Calculated properties

Formula  Symmetry  Theory  Remark  Result
cubic Rh$_3$Cr  Pm-3m, #221  rVV10  other calculations of this phase find no net moment  net moment 1.18 μB/formula unit
Sb2TiAlO6  Pmm2  revTPSS  another spin order may be lower  net moment 0.74 μB/formula unit
rhombohedral AuGeN  R-3m, #166  r²SCAN  -  magnetic moment 0.00 μB/formula unit
cubic PbSr$_2$  Fm-3m, #225  r²SCAN+rVV10  -  magnetic moment 0.00 μB/formula unit
hexagonal RhYGeH  P-6m2, #187  r²SCAN  -  net moment per formula unit 0.00 μB
orthorhombic Au$_2$AgK$_2$  Cmce, #64  r²SCAN+rVV10  -  magnetic moment 0.00 μB per formula unit
trigonal CoFe$_2$  P-3m1, #164  PBEsol+SOC  -  magnetic moment per formula unit 6.81 μB
hexagonal MnHfB$_4$  P6/mmm, #191  r²SCAN  -  magnetic moment 0.00 μB/formula unit
trigonal InCaLiF$_6$  P-31c, #163  r²SCAN  -  net magnetic moment 0.00 μB per formula unit
hexagonal Sc$_4$SbS$_3$  P6$_3$/mmc, #194  r²SCAN  -  total magnetic moment 0.00 μB per formula unit
orthorhombic Pt$_2$SmCa  Amm2, #38  r²SCAN  4f moments left out  net magnetic moment 0.00 μB per formula unit
orthorhombic PdNi$_3$  Pmmn, #59  SCAN  another spin order may be lower  net moment per formula unit 2.81 μB
monoclinic ReFeRbO$_5$  C2/m, #12  r²SCAN+U  -  net magnetic moment 0.00 μB per formula unit
trigonal HfCaBr$_6$  P-31m, #162  r²SCAN  -  total spin moment per formula unit 0.00 μB
rhombohedral V$_7$Sc$_3$C$_8$  R-3m, #166  r²SCAN  -  total spin moment 0.00 μB/formula unit
orthorhombic AgSr$_2$LiSb$_2$  Pmmn, #59  r²SCAN  -  net magnetic moment 0.00 μB/formula unit
tetragonal Al$_2$Pd$_2$La  P4/nmm, #129  PBEsol  -  magnetic moment per formula unit 0.00 μB
trigonal ScCuS$_2$  P3m1, #156  PBEsol  -  total magnetic moment 0.00 μB per formula unit
A-site-ordered perovskite Mn$_4$Cu$_3$YbO$_{12}$  -  r²SCAN+U  -  total magnetic moment 11.0 μB per formula unit
monoclinic Ga$_3$FeSc$_3$  C2/m, #12  r²SCAN  -  total spin moment 0.00 μB/formula unit
monoclinic NiPdFe  C2/m, #12  HSE06  doubtful: it relaxed to a cell whose proportions differ from the given one's by over 8%  total magnetic moment per formula unit 4.59 Bohr magnetons
trigonal AlP$_3$O$_9$  P-3c1, #165  r²SCAN+rVV10  -  magnetic moment 0.00 μB/formula unit
hexagonal Ir$_3$Rh$_3$Pr$_2$B$_4$  P6/mmm, #191  r²SCAN+rVV10  4f moments left out  total magnetic moment per formula unit 0.00 μB
layered hexagonal AlN  -  r²SCAN  -  net magnetic moment 0.00 μB per formula unit
rhombohedral Al$_2$S$_3$  R-3c, #167  r²SCAN  -  total spin moment 0.00 μB/formula unit
orthorhombic Co$_2$La$_2$MgLiSi$_4$  C222, #21  r²SCAN  another spin order may be lower  net magnetic moment 3.11 μB per formula unit
triclinic Ni$_{10}$SiGe  P-1, #2  WC  -  total magnetic moment per formula unit 0.01 μB
tetragonal Bi$_2$CdEu  I4/mmm, #139  r²SCAN+rVV10  -  magnetic moment 0.00 μB per formula unit
monoclinic Al$_3$MgGeN$_5$  P2$_1$, #4  r²SCAN  -  total spin moment per formula unit 0.00 μB
orthorhombic Ni$_3$CoFe$_2$  Cmmm, #65  WC  -  total spin moment 9.11 μB/formula unit
olivine-type Cd$_2$GeO$_4$  Pnma, #62  r²SCAN  -  magnetic moment per formula unit 0.00 μB
hexagonal Cu$_3$La$_2$NaP$_3$  P6$_3$/mcm, #193  r²SCAN  -  magnetic moment per formula unit 0.00 μB